La2RuGe2 [C2/m, No. 12] was studied in r2SCAN meta-GGA, where its states at the Fermi level equals 0.61 per eV per atom.
Within r2SCAN+D3(BJ), TaIrRhZn [Imm2, No. 44] is found to have a density of states within about 0.4 eV of the Fermi level of 0.281 states/eV per atom.
Within MACE-MPA-0 (machine-learned potential), HfTi2Te5Se [Cc] (remark: doubtful: it includes the strain energy of another functional's geometry) is found to have an energy of mixing from HfTi2Se6 and HfTi2Te6 in the P-31c structure of -4.817 meV/atom.
Within r2SCAN meta-GGA, MoZn on amorphous HfSiO4 (remark: a learned potential made the glass; this method failed a lab check: effective work function on HfO₂) is found to have an effective work function of 4.177 eV.
Sc2Pd2Pb [P4/mbm] was studied in r2SCAN meta-GGA (remark: doubtful), where its density of states within about 0.2 eV of the Fermi level equals 0.473 states/eV per atom.
NaIn2As2 [C2/m] was studied in r2SCAN+rVV10, where its shear modulus equals 14 GPa and its Young's modulus equals 38 GPa.
Within r2SCAN+rVV10, Li2Ba2ThSe5 [C2/m, No. 12] is found to have a formation energy of -2.0 eV per atom.
Within r2SCAN+rVV10, Cs2Np2Se5 [Cmce, No. 64] is found to have a nearest neighbours (Np–Se) of 2.85 Å and a nearest neighbours (Cs–Se) of 3.56 Å.
Within r2SCAN meta-GGA, La3ScIn4 [P4/mmm, No. 123] is found to have a magnetic moment of 0.0 μB per atom.
Ni5Cu2Sb [I4/mmm, No. 139] was studied in r2SCAN meta-GGA, where its colour CIELAB (L*) equals 83, its colour CIELAB (a*) equals 0.00, its colour CIELAB (b*) equals 8 and its colour CIELAB (C*) equals 8.
Within revTPSS, NbAg2 [Immm, No. 71] (at the lattice parameters of NbPt2) is found to have a computed band gap of 0.0 eV.
Within r2SCAN+rVV10 with HSE06 band edges, single-layer ZrS2 contacted by Ru(10-10) (remark: the sheet didn't stay whole; this method failed a lab check: a barrier's change between two contacts, against spectra) is found to have an electron barrier of 0.733 eV and a hole barrier of 1.253 eV.
Within r2SCAN+U, KV6O11 [P21, No. 4] is found to have a computed least direct gap slope with log volume of 0.85 eV, a log moment slope with log volume of 0.15 and a hydrostatic bulk modulus of 177 GPa.
WO3 [Pcc2] (temperature: 300) was studied in Boltzmann equation in r2SCAN, where its mean lattice thermal conductivity at 300 K by the Boltzmann equation in r2SCAN equals 3.77 W/(m K), its lattice thermal conductivity in its worst direction at 300 K by the Boltzmann equation in r2SCAN equals 2.41 W/(m K), its ratio of the best direction's lattice thermal conductivity to the worst's at 300 K by the Boltzmann equation in r2SCAN equals 2.62, its mean width of the phonons, as a share of their frequency, at 300 K by the Boltzmann equation in r2SCAN equals 2.54 % and its share of the lattice thermal conductivity that is tunnelling between modes at 300 K by the Boltzmann equation in r2SCAN equals 21.24 %.
Sr2CoZnO2S2 [P3m1, No. 156] was studied in PBE0, where its magnetic moment equals 0.4 μB per atom.
Holes in K2CN2 [C2/m] was studied in r2SCAN with spin–orbit coupling, where its Seebeck coefficient at 300 K (doping 1e+18 per cm³) equals 753 μV/K, its Seebeck coefficient at 300 K (doping 1e+19 per cm³) equals 555 μV/K, its Seebeck coefficient at 300 K (doping 1e+20 per cm³) equals 357 μV/K and its Seebeck coefficient at 300 K (doping 1e+21 per cm³) equals 167 μV/K.
CsGd3CCl6 [C2/m, No. 12] was studied in r2SCAN+rVV10, where its energy above hull equals 0.0 meV/atom, its cohesive energy equals 4.93 eV/atom and its density equals 4.73 g/cm³.
Within TM, Zr4N3O [Cmmm, No. 65] is found to have a formation energy of -2.1 eV per atom.
Within HSE06 with spin–orbit coupling, IrSbS [Pca21, No. 29] is found to have a undoped carriers of each sign (900 K) of 2.4e+15 per cm³.
Ca2Ge7O16 [P-4b2, No. 117] was studied in r2SCAN meta-GGA, where its free path beyond which half of the heat is carried at 300 K by the Boltzmann equation in r2SCAN equals 11.3 nm and its share of the heat-carrying phonons' scattering that is by four-phonon collisions at 300 K by the Boltzmann equation in r2SCAN equals 13.8 %.
MoICl3 [Cc, No. 9] was studied in r2SCAN+U+rVV10, where its electrons per atom (filled shells, Mo 4d) equals 4.6, its band centre from the Fermi level (filled shells, Mo 4d) equals -3.25 eV, its electrons per atom (filled shells, I 5p) equals 4.9, its band centre from the Fermi level (filled shells, I 5p) equals -2.08 eV, its electrons per atom (filled shells, Cl 3p) equals 5.4 and its band centre from the Fermi level (filled shells, Cl 3p) equals -2.95 eV.
LaCuAl [C2/m, No. 12] was studied in r2SCAN meta-GGA, where its interband ε2 (3 eV) equals 12 and its interband ε2 (5 eV) equals 7.0.
Within r2SCAN+rVV10, tetragonal lanthanum dicarbide is found to have a lattice constant a of 3.935 Å and a lattice constant c of 6.566 Å. In the lab, it shows a = 3.934, c = 6.572 Å (CaC2 type, 297 K, neutron diffraction).
Within r2SCAN meta-GGA, CaLaRu4Ge4 [P4/mmm] is found to have a density of states within about 0.2 eV of the Fermi level of 0.447 states/eV per atom, a shear modulus (Hill average) of 60.63 GPa, a Young's modulus (Hill average) of 155.2 GPa, an elastic constant C11 of 216.8 GPa, an elastic constant C12 of 91.48 GPa and an elastic constant C13 of 74.64 GPa.
VNiZn [I4mm, No. 107] was studied in r2SCAN meta-GGA, where its electrons per atom (filled shells, V 3d) equals 4.1, its band centre from the Fermi level (filled shells, V 3d) equals -1.74 eV, its electrons per atom (filled shells, Ni 3d) equals 8.9, its band centre from the Fermi level (filled shells, Ni 3d) equals -2.12 eV, its electrons per atom (filled shells, Zn 3d) equals 9.9 and its band centre from the Fermi level (filled shells, Zn 3d) equals -7.46 eV.
CsAg2P2Se6 [P-1, No. 2] was studied in r2SCAN+rVV10, where its plasma frequency equals 1.50 eV, its rms Fermi velocity equals 2.09 ×10⁵ m/s, its resistivity times mean free path equals 49.1 ×10⁻¹⁶ Ω m², its lowest plasma frequency equals 0.65 eV, its highest plasma frequency equals 2.14 eV and its resistivity times mean free path along best axis equals 26.3 ×10⁻¹⁶ Ω m².
Within r2SCAN+U+rVV10, Cs3Cu2Cl7 [Ccce, No. 68] is found to have a formation energy of -1.6 eV per atom.
Tl2Hg2PdCl8 [C2/m, No. 12] was studied in HSE06 hybrid DFT, where its computed least direct gap equals 3.12 eV, its computed band gap with spin-orbit coupling equals 2.91 eV and its computed least direct gap with spin-orbit coupling equals 3.10 eV.
The (111) facet of Nb6RhPd [Pm-3, No. 200] (Pd-terminated, with 3 Nb beneath and, on the other side, terminated by 3 Nb, with Rh beneath) was studied in r2SCAN meta-GGA, where its mean surface energy equals 2.55 J/m² and its mean tensile surface stress averaged over directions equals 2.6 N/m.
Within r2SCAN+U, Na2Fe(CO3)(PO4) [P21/m, No. 11] is found to have an electron mass (along a) of 32 m_e.
Within r2SCAN meta-GGA, ordered Cs0.5Rb0.5InCl3 [Cm, No. 8] is found to have a bulk modulus of 8 GPa.
tellurium tetrafluoride (TeF4) [P41, No. 76] was studied in HSE06 hybrid DFT, where its computed band gap equals 5.9 eV.